| Formula | Space group | System | Theory | Remark | Minimum anti-site pair energy [eV] |
|---|---|---|---|---|---|
| Sc4Co7Ge6 | Im-3m | elements: metals | r²SCAN | - | 1.90 |
| BiSn2Ba2 | Cmmm | - | r²SCAN+rVV10 | - | 0.67 |
| CuTmBaS3 | Cmcm | elements: metals | r²SCAN | another defect is cheaper | 3.05 |
| Cs2AsTe3 | P21/c | - | r²SCAN+rVV10 | - | 0.76 |
| WMnYKO6 | P21 | - | r²SCAN+U | - | 1.14 |